With HSE06, we obtain for a P vacancy in cadmium silicon diphosphide chalcopyrite (remark: further charges may be stable) a zero-phonon line for hole capture in charge state -1 of 1.03 eV, a structural relaxation energy after a defect of charge -1 captures a hole of 0.22 eV, a ⟨ħω⟩ (h⁺ capture, initial q = -1) of 33 meV, a lower limit of the Huang-Rhys parameter for hole capture at q = -1 of 6.4, a classical activation energy for non-radiative capture of a hole by the defect with charge -1 of 0.76 eV and an emission peak energy for radiative hole capture in charge state -1 of 0.81 eV.
Calculations on an As atom occupying an O lattice site in B4 zinc(II) oxide with r²SCAN with HSE06 band edges (remark: further charges may be stable) yield a zero-phonon line for hole capture in charge state -1 of 2.00 eV and a ⟨ħω⟩ (h⁺ capture, initial q = -1) of 49 meV.
With r²SCAN with HSE06 band edges, we obtain for a F atom occupying an O lattice site in barium magnesium tantalum oxide (Ba3MgTa2O9) in P-3m1, No. 164 (6i position, fractional coordinates 0.17, 0.83, 0.68) (remark: further charges may be stable) a zero-phonon line for hole capture in charge state 0 of 4.36 eV, a structural relaxation energy after a defect of charge 0 captures a hole of 0.89 eV, a ⟨ħω⟩ (h⁺ capture, initial q = 0) of 79 meV, a lower limit of the Huang-Rhys parameter for hole capture at q = 0 of 11.2, a classical activation energy for non-radiative capture of a hole by the defect with charge 0 of 3.38 eV and an emission peak energy for radiative hole capture in charge state 0 of 3.47 eV.
Calculations on a H interstitial defect in wolframite-type indium orthovanadate with r²SCAN with HSE06 band edges yield a zero-phonon line for hole capture in charge state 0 of 2.39 eV, a structural relaxation energy after a defect of charge 0 captures a hole of 0.59 eV, a ⟨ħω⟩ (h⁺ capture, initial q = 0) of 76 meV, a lower limit of the Huang-Rhys parameter for hole capture at q = 0 of 7.8, a classical activation energy for non-radiative capture of a hole by the defect with charge 0 of 1.37 eV and an emission peak energy for radiative hole capture in charge state 0 of 1.80 eV.